First-principles data

crystal & space group & theory & calculated absorption onset relative to the band gap [eV] & energy at which direct absorption first reaches 10 per micrometre [eV] & absorption coefficient at 589 nm from direct transitions [per μm] & ideal PCE at 0.5 μm absorber thickness (direct transitions only) [%] \\
\hline
tetragonal CuBiLaBaO$_5$ & #99 & r2SCAN shifted to the HSE06 gap & 0.17 & 1.79 & 12 & 28.0 \\
orthorhombic SnPbIBr$_3$ & #63 & r2SCAN shifted to the HSE06 gap + spin-orbit coupling & 0.28 & 2.97 & 0.77 & 17.6 \\